Calculated properties

## Ni5Pt4 (I4/mmm)
r²SCAN results
single-crystal elastic constant C11: 360 GPa
single-crystal elastic constant C12: 151 GPa
single-crystal elastic constant C13: 179 GPa
single-crystal elastic constant C33: 263 GPa
single-crystal elastic constant C44: 98.0 GPa
single-crystal elastic constant C66: 61.9 GPa

## AuOF (R-3), Cl on O's site
r2SCAN with HSE06 band edges results
remark: further charges may be stable
emission linewidth at room temperature for hole capture by the 0 charge state: 0.31 eV